Simulation summary

monoclinic MoY2O6, interstitial S atom (S_i)
functional: r2SCAN, against HSE06's band edges
donor level below the CBM: 1.38 eV
energy of the defect's acceptor level (E_VBM = 0): 2.42 eV
depth of the defect's deepest level from the nearer band edge: 1.39 eV

FeKSe2 [C2/c, monoclinic]
functional: r2SCAN+rVV10
11 component of the elastic stiffness tensor in Voigt notation: 31.9 GPa
12 component of the elastic stiffness tensor in Voigt notation: 14.8 GPa
13 component of the elastic stiffness tensor in Voigt notation: 14.6 GPa
22 component of the elastic stiffness tensor in Voigt notation: 34.9 GPa
23 component of the elastic stiffness tensor in Voigt notation: 8.3 GPa
33 component of the elastic stiffness tensor in Voigt notation: 62.6 GPa

Ni9Fe2W [P4/mmm, tetragonal]
functional: DFT (r2SCAN)
N(EF): 0.50 per eV per atom

(110)-oriented Cu2YO4 surface [C2/c, monoclinic], outermost layer half a layer of Cu, subsurface YO, from the bulk band edges
functional: DFT (r2SCAN)
E_vac − E_VBM: 5.42 eV